First-principles data

When LaLu3S6 in P21/m is calculated with HSE06, the calculated energy gap is 1.78 eV.

We ran TM on δ-Pd2Al3 (+1% [1-100] uniaxial strain) and found that its average DOS within approximately ±0.2 eV of the Fermi level is 0.241 states/eV per atom.

We ran r2SCAN+rVV10 with HSE06 band edges on an iodine dopant on a tellurium site in alpha-As2Te3 (atomic position 4i: 0.28, 0, 0.34) (remark: further charges may be stable) and found that its transition level (+/−) above Ev is 0.43 eV and its transition level (+/−) below Ec is 0.33 eV.

When monoclinic Tl2CeSb2S6 in C2/m is calculated with r2SCAN+rVV10 shifted to the HSE06 gap, the refractive index in the long-wavelength limit is 3.06, the ion-clamped dielectric constant is 9.35, the index of refraction at 589 nm is 3.84, the long-wavelength birefringence is 0.267, the birefringence at a wavelength of 589 nm is 0.895 and the energy at which direct absorption first reaches 1 per micrometre is 1.80 eV.

We ran PBEsol on triclinic Zr2MoW3O16 in P1 and found that its median of the optical transition energies is 6.337 eV and its ΔE_mix vs. C2/c ZrMo2O8 and C2/c ZrW2O8 is 2.678 meV/atom.

When monoclinic Pb2InNpCl8 in P2/m is calculated with r2SCAN+rVV10 shifted to the HSE06 gap, the energy at which direct absorption first reaches 1 per micrometre is 3.22 eV, the calculated absorption onset relative to the band gap is 0.23 eV, the energy at which direct absorption first reaches 10 per micrometre is 4.21 eV, the direct absorption coefficient at 589 nm is 0.00 per μm and the photovoltaic efficiency limit of a 0.5 μm film from direct optical transitions is 2.8 %.

We ran r2SCAN+U on monoclinic HfV2F8 in C2/m and found that its electron effective mass m* is 2.80 m0.

We ran r2SCAN with HSE06 band edges on interstitial H in tetragonal scheelite BiVO4 in I41/a (in the growth that favours it most) and found that its energy of defect formation with the Fermi level at the gap centre is 0.32 eV.

We ran r2SCAN on cubic TiCoPtGa in F-43m and found that its cell volume per atom is 14.0 Å3/atom.

We ran HSE06 on γ-CsPbI3 in Pnma (-2.4% uniaxial strain along [100], other dimensions held) and found that its lowest optical-branch frequency at the BZ center (negative for an imaginary mode) is 15.67 cm-1.

We ran r2SCAN + SOC on p-type transport in hexagonal TiS in P-6m2 (remark: The undoped crystal's own electrons and holes change the coefficient by 10 μV/K or more up to 10²⁰ per cm³ at 300 K, up to 10²¹ at 600 K and up to 10²¹ at 900 K, and the second set's often at heavier doping and lower temperature too. Those values hang on the overlap, and on giving electrons and holes the same relaxation time. r2SCAN can close a real gap. HSE06 gives these bands no gap) and found that its maximum PF/τ at room temperature is 5.2 ×10¹⁰ W/(m K² s), its maximum PF/τ at 600 K is 15 ×10¹⁰ W/(m K² s) and its maximum PF/τ at 900 K is 25 ×10¹⁰ W/(m K² s).

We ran r2SCAN+rVV10 with HSE06 band edges on a GaSe/GaGeTe heterobilayer (remark: this method failed a lab check: barrier for holes) and found that its VBO (GaGeTe relative to GaSe) is 1.050 eV.